First-principles data

TiNi2Al9 (space group P-1) | r²SCAN | density of states within about 0.4 eV of the Fermi energy 0.437 states/eV per atom | Voigt–Reuss–Hill shear modulus 46.98 GPa | Young's modulus E in the Hill approximation 124.2 GPa | maximum zone-centre vibrational frequency of the computational cell 399.9 cm-1 | Poisson's ratio from the Hill-averaged bulk and shear moduli 0.322 | polycrystalline P-wave velocity 6.778 km/s
(10-10) delta-Pd2Al3 surface, outermost layer Al, subsurface PdAl | r²SCAN | work function φ 4.04 eV
PbFCl-type HoSF | r2SCAN shifted to the HSE06 gap (remark: 4f levels left out) | computed onset–gap separation (E_onset − E_gap) 0.45 eV | absorption threshold for vertical transitions at α = 10 μm⁻¹ 4.16 eV | direct optical absorption coefficient α at λ = 589 nm 0.00 per μm | photovoltaic efficiency limit of a 0.5 μm film from direct optical transitions 9.3 %
F-43m InSb(110) on R-3m AgInO2(01-12), fit 2 | r2SCAN+rVV10 | interface separation energy 0.577 J/m² | d_min (film–substrate) 2.25 Å | interfacial dipole energy -0.119 eV
RhIr(BO3)2 (space group R-3) | r²SCAN | elastic constant C15 4.7 GPa
LaSi3N5 (space group P2_12_12_1) | r²SCAN | powder d_eff 2.48 pm/V | max. d_SHG (all polarizations parallel) 3.39 pm/V | Miller's rule coefficient Δ 0.039 pm/V
Sc2BiP (space group R-3m) | HSE | computed electronic band gap 0.00 eV
BiTaO4 (bismuth tantalate) (space group Cm) | r²SCAN | elastic constant C46 -4.7 GPa
Ba3Sr2Nb4O15 (space group P3m1) | SevenNet-0+D3(BJ) (machine-learned potential) | E_f -2.94 eV per atom
K2CuNbS4 (space group Fddd) | r2SCAN+rVV10 (remark: without LO-TO splitting) | maximum zone-center phonon frequency (no LO-TO splitting) 457 cm-1
a-Ga12Ge6Te82 | r2SCAN with HSE06's shift (remark: a learned potential made the glass) | refractive index at 1550 nm 4.333
Ta3Mo2 (space group I4/mmm) | r²SCAN | absorption cross section per particle volume (C_abs/V) for a small sphere immersed in water, 400 to 700 nm 12 μm²/μm³ | absorption cross section per particle volume (C_abs/V) for a small sphere immersed in water, 700 to 1350 nm 5.2 μm²/μm³
SrZnGe2 (space group Cmcm) | r²SCAN | bare plasma frequency ωpl 4.53 eV | root mean square (RMS) electron velocity on the Fermi surface 7.96 ×10⁵ m/s | ρ0 × λ 21.4 ×10⁻¹⁶ Ω m² | smallest principal plasma frequency 2.29 eV | largest intraband plasma frequency 5.40 eV | figure of merit ρλ along the optimal transport axis 14.9 ×10⁻¹⁶ Ω m²
Sr2YbReO6 (space group Fm-3m) | r²SCAN | net spin moment 0.10 μB per atom
La3Ni8Au (space group R3m) | r²SCAN | μ_0M_s 0.015 T | spin polarization at EF -14 %
Sc4BiP3 (space group P63/mmc) | r²SCAN | bulk modulus 91 GPa